DFT results

tetragonal CdSr₅ (P4/mmm, tetragonal) by DFT-HSE06 => V/N 49.0 A^3/atom
CsRbNbCl4Br2 (I-4m2) by DFT-r2SCAN => V/N 31.3 A^3/atom
rhombohedral PtLa₂Te (R3̄m, rhombohedral) by DFT-HSE06 => V/N 31.1 A^3/atom
Sc2RuPt (Fm-3m) by DFT-PBEsol => V/N 16.4 A^3/atom